DFT results

Task: estimate the PET-OMat-S (machine-learned potential) result for HfNiSi<sub>4</sub> (C2/m).
Answer: volume of the unit cell (Z = 2) 188.1 Å³ and volume per atom 15.68 Å³

Task: estimate the MACE-MPA-0 (machine-learned potential) result for Y<sub>2</sub>NiSi (Amm2).
Answer: volume of the unit cell 171.4 Å³, number of formula units Z 2 and volume per atom 21.42 Å³